Calculated properties

CsLiFeCrV2O9 (space group P21/m) / r²SCAN (remark: the magnetic order is undecided) / magnetic moment: 2.00 μB per formula unit
NiCu3 (space group Pm-3m) / r²SCAN / total magnetic moment: 0.00 μB/formula unit
AcMoBO6 (space group P1) / r2SCAN+rVV10 / net moment: 0.00 μB per formula unit
CsRb2Tl3Bi2 (space group Cmcm) / GGA-PBE / total magnetic moment per formula unit: 0.00 μB
NaCoFeO3 (space group Cc) / r²SCAN / magnetic moment: 0.00 μB per formula unit
KRhF6 (space group R-3m) / HSE (remark: other calculations of this phase find no net moment) / total magnetic moment: 2.0 μB/formula unit
Ca6CoVN6 (space group R3) / r²SCAN (remark: the magnetic order is undecided) / total spin moment: 2.00 μB/formula unit
BaLaMn2S5 (space group P4/mmm) / r²SCAN / total magnetic moment: 0.00 μB per formula unit